Computed values

Calculations on V6PtAl5 (#71) with r²SCAN yield a conventional cell volume of 348.0 Å³ and a number of formula units Z of 2.

Calculations on AgHf2O3(BO3) (#7) with r²SCAN yield a volume of the unit cell of 235.2 Å³ and a number of formula units Z of 2.

With HSE, we obtain for Lu2ZnZrO6 (#115) a cell volume V (Z = 1) of 126.7 Å³.

Calculations on ordered In0.5Ga0.25Al0.25Sb (#160) with MACE-MPA-0 (machine-learned potential) yield a unit cell volume (hexagonal axes, 24 atoms) of 790.1 Å³.

With r²SCAN+rVV10, we obtain for GaSnIBr4 (#12) a cell volume (Z = 4) of 1215 Å³.

With rVV10, we obtain for LaH2Br (#166) a conventional cell volume (hexagonal axes) of 452.2 Å³ and a number of formula units Z of 6.

With r²SCAN, we obtain for Li3BeH5 (#140) a cell volume V (Z = 4) of 277.9 Å³.

With LDA, we obtain for BaO (P63mc) a unit cell volume (8 atoms) of 181.8 Å³.